Crystal  Symmetry  Method  Result
U2Tl2O7  Imma  DFT-r2SCAN  unit-cell volume (Z = 4) 774.8 Å³; volume per atom 17.61 Å³
Ca2Sb2O7  C2/m  DFT-r2SCAN  unit-cell volume (Z = 2) 354.8 Å³